With PBE0, we obtain for Mg on Al's site next to a vacancy of Al in wurtzite AlN in P63mc (remark: Mg_Al–v_Al(-4) may not be converged; Mg_Al–v_Al can rearrange into a lower defect) an E(3-/4-) - E_VBM of 3.77 eV.
With DFT-r2SCAN, we obtain for Zr6Sn2Si in P-62m a Zr 4d PDOS at E_F (states/eV/Zr atom) of 0.49, a Sn 5s PDOS at E_F (states/eV/Sn atom) of 0.004, a Sn 5p PDOS at E_F (states/eV/Sn atom) of 0.10 and a Si 3p PDOS at E_F (states/eV/Si atom) of 0.024.